Simulation summary

formula	space group	method	remark	result
cubic Cu1 Ni3	Pm-3m	DFT-PBEsol	-	unit cell volume 42.33 Å³; number of atoms in the cell 4
CaCuOTe	Pmmm	PBE+U	-	unit cell volume (4 atoms) 92.04 Å³; volume per atom 23.01 Å³
triclinic F2 Nb1 O4 V1	P1	r2SCAN+rVV10	-	unit cell volume 301.9 Å³; number of formula units Z 3
monoclinic Cu1 Mn3 Pb1 Pd5	C2/m	DFT-r2SCAN	-	unit cell volume (40 atoms) 616.4 Å³; volume per atom 15.41 Å³
hexagonal Pt2 Si3	P6$_3$/mmc	DFT-r2SCAN	-	unit cell volume 159.0 Å³; number of formula units Z 2
LaPt4Ga	Cmmm	DFT-r2SCAN	-	unit cell volume (12 atoms) 220.6 Å³
rhombohedral S12 Sc6 Te1	R-3	SOGGA	-	unit cell volume (hexagonal axes, Z = 3) 1141 Å³; volume per atom 20.02 Å³
cubic Au2 Nb1	Fd-3m	PET-OMat-S (machine-learned potential)	-	unit cell volume (Z = 8) 443.0 Å³; volume per atom 18.46 Å³
monoclinic Mo1 P1 Sb1	C2/m	r2SCAN+rVV10	-	unit cell volume 222.2 Å³; number of formula units Z 4
Ru2IrAg	Pmmm	DFT-r2SCAN	-	unit cell volume 58.41 Å³; number of formula units Z 1
IrBiS	P213	DFT-HSE06	-	unit cell volume (12 atoms) 232.1 Å³
cubic Hg3 Pb1 Te4	Pm-3m	DFT-PBEsol	-	unit cell volume (Z = 1) 229.0 Å³
hexagonal Co1 Ni3 Rh3	P6$_3$/m	DFT-r2SCAN	-	unit cell volume (14 atoms) 171.4 Å³
ZnTe	P6422	Stillinger-Weber (force field)	doubtful: it relaxed to a cell whose proportions differ from the given one's by over 8%	unit cell volume 160.8 Å³; number of formula units Z 3; volume per atom 26.80 Å³
trigonal Al4 As3 In2 N3	P3m1	MACE-MPA-0 (machine-learned potential)	-	unit cell volume 218.6 Å³; number of atoms in the cell 12
trigonal Al1 As6 Ga5	P3m1	SevenNet-0+D3(BJ) (machine-learned potential)	-	unit cell volume (Z = 1) 274.9 Å³
rhombohedral ordered Mg$_{0.2}$Zn$_{0.8}$Se$_{0.4}$Te$_{0.6}$	R3m	DFT-PBEsol	-	unit cell volume (hexagonal axes, 30 atoms) 797.3 Å³
orthorhombic Al2 Sn2 Sr3	Immm	DFT-r2SCAN	-	unit cell volume 446.9 Å³; number of formula units Z 2
orthorhombic Pb1 Rh2 Sn3	Fmm2	DFT-PBEsol	-	unit cell volume (24 atoms) 477.9 Å³
InAl	Pmmn	PET-MAD-S 1.6 (machine-learned potential)	-	unit cell volume (4 atoms) 89.96 Å³; volume per atom 22.49 Å³
Bi2Sb2Se3Te3	Pm	PET-OMat-S+D3(BJ) (machine-learned potential)	-	unit cell volume 302.3 Å³; number of atoms in the cell 10
rhombohedral Ga3 In2 N3 Sb2	R3m	DFT-HSE06	-	unit cell volume (hexagonal axes) 558.2 Å³; number of formula units Z 3
BiRuTi2O6	R3	DFT-PBE	-	unit cell volume (hexagonal axes) 352.1 Å³; number of atoms in the cell 30
orthorhombic Cu1 K1 O2	Cmcm	DFT-r2SCAN	-	unit cell volume 276.3 Å³; number of atoms in the cell 16
triclinic Cu2 Ni1 Se4 Sn1	P1	DFT-r2SCAN	-	unit cell volume 357.4 Å³; number of atoms in the cell 16
orthorhombic Cl4 Cr1 Cs2	Cmce	r2SCAN+U+rVV10	-	unit cell volume 874.2 Å³; number of atoms in the cell 28
monoclinic Hf1 O4 Sn1	P2$_1$/m	PET-OMAD-S+D3(BJ) (machine-learned potential)	-	unit cell volume 135.4 Å³; number of atoms in the cell 12
rhombohedral In2 N1 Sb1	R3m	DFT-PBEsol	-	unit cell volume (hexagonal axes) 280.6 Å³; number of formula units Z 3; volume per atom 23.39 Å³
La3NS3	Pnma	DFT-HSE06	-	unit cell volume (Z = 4) 678.2 Å³
NbRh2Zn	Fm-3m	DFT-PBEsol	-	unit cell volume 230.6 Å³; number of atoms in the cell 16
Gd2Re2Be15	R-3m	DFT-r2SCAN	-	unit cell volume (hexagonal axes) 647.5 Å³; number of formula units Z 3; volume per atom 11.36 Å³
AsTe3	R-3m	DFT-r2SCAN	-	unit cell volume (hexagonal axes, 12 atoms) 346.6 Å³